Rb2NpO4 (space group #139)
functional: Boltzmann equation in r2SCAN+rVV10
coherence fraction κC/(κP + κC) at 300 K from r2SCAN BTE calculations: 4.03 %
r2SCAN BTE mode-averaged phonon linewidth normalized by frequency at 300 K: 2.49 %

C4H4Br2CuN8O6 (space group P21/c)
functional: HSE06
calculated bandgap: 3.66 eV

CaIrB (100) surface (space group #12), 10.4 Å film
functional: LDA
WF: 4.35 eV

Bi2OS2 (space group #36)
functional: r2SCAN
convex hull distance ΔE_hull: 33 meV atom⁻¹
cohesive energy: 3.37 eV per atom
calculated density: 7.28 g/cm³
ΔEf with SOC: -0.557 eV per atom

YRu2Ge3 (space group #63)
functional: r2SCAN
imaginary dielectric function ε2 (interband only) at 0.5 eV: 52
imaginary dielectric function ε2 (interband only) at 0.75 eV: 31
imaginary dielectric function ε2 (interband only) at 1 eV: 19
imaginary dielectric function ε2 (interband only) at 1.25 eV: 20
imaginary dielectric function ε2 (interband only) at 1.5 eV: 20
imaginary dielectric function ε2 (interband only) at 2 eV: 15

CaAu4Sb2 (space group #62), Au(4f) photoemission peak, reference: gold, in space group 225
functional: r2SCAN
Fermi-referenced EB: 84.31 eV
binding energy shift ΔEB: 0.31 eV
ΔBE (initial-state contribution): 0.23 eV
relaxation contribution to the binding energy shift: 0.07 eV

ordered CuGaTe0.5S1.5 (space group #5), at 300 K
functional: r2SCAN
κL,a: 8.4 W/(m K)
lattice thermal conductivity along [010]: 6.9 W/(m K)
κL,c: 8.1 W/(m K)

Mg6Rh2Au (space group #164)
functional: r2SCAN
mean atoms-in-molecules (AIM) charge on Mg: 1.50 e
mean atoms-in-molecules (AIM) charge on Rh: -3.42 e
mean atoms-in-molecules (AIM) charge on Au: -2.14 e

tetragonal Nb3B2(100)/cubic BaF2(110)
functional: r2SCAN+rVV10
shortest film–substrate distance: 2.06 Å
interface dipole: 1.78 eV

Fe(CO3)(SO4) (space group P-1)
functional: r2SCAN+U+rVV10
average on-site plus induced spin moment μs per Fe: 4 μ_B

BaRhAu2 (space group R-3m)
functional: r2SCAN+SOC
calculated bandgap: 0.00 eV

In0.625Ga0.375As/In0.9375Al0.0625P on InP(001)
functional: HSE06 + spin-orbit coupling
conduction-band edge of In0.9375Al0.0625P above that of In0.625Ga0.375As: 0.460 eV
valence-band edge of In0.625Ga0.375As above that of In0.9375Al0.0625P: 0.487 eV
calculated Eg(In0.625Ga0.375As): 0.536 eV
calculated Eg(In0.9375Al0.0625P): 1.483 eV

Sr2Au6Si (space group #225)
functional: r2SCAN
calculated bandgap: 0.00 eV

Hf4Al3 (space group #191)
functional: PBEsol + spin-orbit coupling
electron-phonon interaction constant λel-ph: 0.23
share of the total EPC constant due to the three lowest-frequency phonon branches: 18 %
superconducting Tc: 0.00 K
anisotropic superconducting transition temperature: 0.00 K
electronic heat capacity coefficient renormalised by electron-phonon coupling: 7.7 mJ/(K² mol of formula units)
spin-summed density of states at the Fermi energy: 0.38 per eV per atom

Pbam Pb3O4(100) on I41/a HfGeO4(001)
functional: r2SCAN+rVV10 with HSE06 band edges
valence-band edge of Pb3O4 above that of HfGeO4: 1.74 eV
conduction-band edge of Pb3O4 above that of HfGeO4: -2.77 eV

Na2LiUS4 (space group P2/m)
functional: r2SCAN
electron effective mass m*: 15.00 m₀